Computed values

HoI6Na2Rb (space group C2)
functional: r²SCAN, static, by perturbation theory
max. static d_eff (all polarizations parallel): 0.17 pm/V
static Kurtz–Perry effective NLO coefficient dKP: 0.10 pm/V